Calculated properties

1. TiAl3-type TaGa<sub>3</sub>: PBE unit cell volume (Z = 2) 128.6 Å³
2. rhombohedral RbLaS₂ (R3̄m): r2SCAN unit cell volume (hexagonal axes) 370.8 Å³, number of atoms in the cell 12
3. AuCuHg<sub>2</sub>Si<sub>2</sub> (gold copper mercury silicide) (#22): PBEsol unit cell volume (Z = 4) 422.9 Å³
4. silver sulphide (#63): r2SCAN unit cell volume (Z = 4) 244.6 Å³
5. GaAlS<sub>2</sub> (gallium aluminum sulfide) (#187): PET-OMAD-S+D3(BJ) (machine-learned potential) unit cell volume 162.2 Å³, number of formula units Z 2, volume per atom 20.27 Å³
6. Pd<sub>2</sub>SbAs<sub>2</sub>P (#13): r2SCAN unit cell volume (24 atoms) 504.0 Å³
7. InGaSTe (Pmn21): PET-OMAD-S (machine-learned potential) unit cell volume 202.3 Å³, number of atoms in the cell 8, volume per atom 25.28 Å³
8. Ca-Zn compound CaZn (#63): r²SCAN+SOC unit cell volume 208.9 Å³, number of atoms in the cell 8, volume per atom 26.12 Å³
9. CsAuCl<sub>2</sub> (cesium gold chloride) (#205): r2SCAN unit cell volume (Z = 4) 619.8 Å³
10. ordered W<sub>0.5</sub>Mo<sub>0.5</sub>Se<sub>2</sub> (#9): SevenNet-l3i5+D3(BJ) (machine-learned potential) unit cell volume (24 atoms) 475.7 Å³
11. AgCuZnCl<sub>4</sub> (silver copper zinc chloride) (#7): PBEsol unit cell volume (14 atoms) 327.5 Å³, volume per atom 23.39 Å³
12. Gd<sub>3</sub>CuO<sub>6</sub> (gadolinium copper oxide) (#36): r2SCAN unit cell volume 551.2 Å³, number of formula units Z 4, volume per atom 13.78 Å³
13. barium antimonate (#162): RPBE unit cell volume 155.2 Å³, number of atoms in the cell 9, volume per atom 17.24 Å³
14. TaMoPtNi (Pmmm): HSE06 unit cell volume (Z = 1) 58.00 Å³, volume per atom 14.50 Å³
15. PbSnS<sub>2</sub> (lead tin sulfide) (#166): PBEsol unit cell volume (hexagonal axes, Z = 3) 296.1 Å³
16. K-Au compound K<sub>2</sub>Au<sub>3</sub> (#71): r2SCAN unit cell volume (Z = 2) 270.6 Å³